DFT results

Ti3Al in Fm-3m, #225; DFT (LDA); magnetic moment 0.82 μB/formula unit
VSn3SSe7 in P3m1, #156; r2SCAN+D3(BJ)+SOC (remark: another spin order may be lower); magnetic moment 1.04 μB/formula unit
RaSbI in Pnma, #62; vdW-DF3-opt2; magnetic moment 0.00 μB/formula unit
VCl3 in R-3c, #167; r2SCAN+rVV10; magnetic moment 2.0 μB/formula unit
Hf3VSe7Te in P3m1, #156; rev-vdW-DF2+SOC (remark: another spin order may be lower); magnetic moment 1.12 μB/formula unit
Fe4Co3Pd in P4/mmm, #123; DFT (PBE) (remark: another spin order may be lower); magnetic moment 16.49 μB/formula unit
Fe2Pt3Ni3 in P4mm; DFT (PBE) (remark: another spin order may be lower); magnetic moment 9.32 μB/formula unit
NiClF3 in P1, #1; r2SCAN+U+rVV10; magnetic moment 0.00 μB/formula unit
AsTeSe2 in C2/c, #15; r2SCAN+D4; magnetic moment 0.00 μB/formula unit
IrV2RuO6 in R3, #146; hybrid DFT (HSE06) (remark: doubtful; another spin order may be lower); magnetic moment 3.0 μB/formula unit
In2MoO3 in P21/c, #14; DFT (r2SCAN); magnetic moment 0.00 μB/formula unit
Ca4Be2As2S3 in P-3m1, #164; r2SCAN+rVV10; magnetic moment 0.00 μB/formula unit
CoCl2 in P-3m1, #164; rVV10 (remark: other calculations of this phase find no net moment); magnetic moment 3.0 μB/formula unit
YAcSe3 in Pnma; DFT (r2SCAN); magnetic moment 0.00 μB/formula unit
LaCo2Ru in R-3m, #166; DFT (r2SCAN); magnetic moment 0.00 μB/formula unit
HgGeSe3 in C2221, #20; r2SCAN+rVV10; magnetic moment 0.00 μB/formula unit